Simulation summary

| Compound | Symmetry | Theory | Remark | Result |
|---|---|---|---|---|
| D019 WIr₃ | - | HSE06 hybrid DFT | - | unit cell volume 113.9 Å³; number of atoms in the cell 8 |
| TaNb3Pd2Si4 | Cm | HSE06 hybrid DFT | - | unit cell volume 300.8 Å³; number of formula units Z 2; volume per atom 15.04 Å³ |
| CsEuTa2O7 | P4/mmm | r2SCAN meta-GGA | - | unit cell volume 170.7 Å³; number of formula units Z 1 |
| Mg₆Sc₇Ti₅S₂₄ | P3̄m1 | r2SCAN meta-GGA | - | unit cell volume 874.9 Å³; number of formula units Z 1 |
| Ti₄Rh₄Sb₃As | P4̄3m | r2SCAN meta-GGA | - | unit cell volume (12 atoms) 221.3 Å³ |
| MnThI₆ | P3̄1c | r²SCAN+U+rVV10 | - | unit cell volume (Z = 2) 659.4 Å³ |
| KInSe2 | C2/c | PBE+D3 | it relaxed far from the starting structure | unit cell volume (Z = 16) 1992 Å³ |
| Y₂H₂Se₃S | Pm | r²SCAN+D3(BJ) | - | unit cell volume (8 atoms) 188.3 Å³; volume per atom 23.53 Å³ |